Calculated properties

With r²SCAN, we obtain for monoclinic Sr3Au8In3 [C2/m] an energy above hull of 2 meV/atom, a cohesive energy of 3.49 eV/atom, a states at Fermi level of 0.41 per eV per atom, an unenhanced Sommerfeld coefficient of 13.4 mJ/(mol K²), a density of 10.93 g/cm³ and a formation energy with spin-orbit coupling of -0.637 eV/atom.

With r²SCAN, we obtain for tetragonal LaAgAuGe2 [I-4m2] an energy above hull of 0.0 meV/atom, a cohesive energy of 4.19 eV/atom, a states at Fermi level of 0.26 per eV per atom, an unenhanced Sommerfeld coefficient of 3.10 mJ/(mol K²), a density of 9.38 g/cm³ and a formation energy with spin-orbit coupling of -0.597 eV/atom.

With r²SCAN, we obtain for filled skutterudite EuFe4P12 an energy above hull of 0.0 meV/atom, a cohesive energy of 4.14 eV/atom, a states at Fermi level of 0.22 per eV per atom, an unenhanced Sommerfeld coefficient of 9.0 mJ/(mol K²) and a density of 5.25 g/cm³.

With r²SCAN, we obtain for rhombohedral Sr2Pd7 [R-3m] an energy above hull of 0.0 meV/atom, a cohesive energy of 4.08 eV/atom, a states at Fermi level of 0.78 per eV per atom, an unenhanced Sommerfeld coefficient of 16.47 mJ/(mol K²) and a density of 8.89 g/cm³.

With r²SCAN, we obtain for HfMn3Pd12 [P4/mmm] an energy above hull of 5 meV/atom, a cohesive energy of 4.57 eV/atom, a states at Fermi level of 0.63 per eV per atom, an unenhanced Sommerfeld coefficient of 23.7 mJ/(mol K²), a density of 11.13 g/cm³ and a formation energy with spin-orbit coupling of -0.493 eV/atom.

Calculations on monoclinic Cu2InSn2 [C2/c] with r²SCAN yield an energy above hull of 100 meV/atom, a cohesive energy of 3.27 eV/atom, a states at Fermi level of 0.30 per eV per atom, an unenhanced Sommerfeld coefficient of 3.55 mJ/(mol K²), a density of 7.60 g/cm³ and a formation energy with spin-orbit coupling of 0.076 eV/atom.

With r²SCAN, we obtain for monoclinic Y3Co2Zn4 [C2/m] an energy above hull of 116 meV/atom, a cohesive energy of 3.31 eV/atom, a states at Fermi level of 0.49 per eV per atom, an unenhanced Sommerfeld coefficient of 10.53 mJ/(mol K²) and a density of 6.18 g/cm³.

With r2SCAN+rVV10, we obtain for trigonal Pu3Br7Cl [P3m1] an energy above hull of 67 meV/atom, a cohesive energy of 4.01 eV/atom, a states at Fermi level of 0.77 per eV per atom, an unenhanced Sommerfeld coefficient of 19.9 mJ/(mol K²), a density of 5.63 g/cm³ and a formation energy with spin-orbit coupling of -1.893 eV/atom.